Calculated properties

EuAl2O7B2 (R32, No. 155) / r²SCAN / unit cell volume (hexagonal axes) 500.4 Å³ / number of formula units Z 3
PtMoGe (Pnma, No. 62) / PET-OMat-S (machine-learned potential) / unit cell volume (Z = 4) 186.3 Å³
In3Au (Pm-3n, No. 223) / PET-OMat-S (machine-learned potential) / unit cell volume (Z = 2) 196.6 Å³
CdZn3SSeTe2 (Cm, No. 8) / vdW-DF2 / unit cell volume 469.4 Å³ / number of atoms in the cell 16